At the r2SCAN level, LaBiPuO2 (I4mm, #107) shows a theoretical band-gap energy of 0.00 eV.
According to HSE06+D3(BJ), C12H32N2Se9 (C2, #5) has a theoretical band-gap energy of 2.57 eV.